DFT results

r2SCAN predicts that Rb2Li2SiO4 (space group No. 2) (absolute temperature 300 K) has a phonon thermal conductivity (κph) of 1.3 W/m-K, a κL (isotopically pure) of 1.3 W/m-K, a lattice thermal conductivity at a grain size of 100 nm of 1.1 W/m-K, a phonon thermal diffusivity Dph of 0.62 mm²/s, a CV per unit volume of 2.16 MJ/(m³ K) and an anharmonic phonon line width in % of frequency (heat-capacity-weighted average) of 3.9.